* silicon in gold at 750 K: DFT (r2SCAN) ΔG<sub>seg</sub> (bulk → GB) -0.721 eV, solute segregation energy at the strongest trapping site -0.908 eV, volume misfit of the solute atom 0.215 Å³
* Cu<sub>3</sub>Si (No. 225): DFT (r2SCAN) interband contribution to ε<sub>2</sub> at 3 eV 17, interband contribution to ε<sub>2</sub> at 5 eV 7.0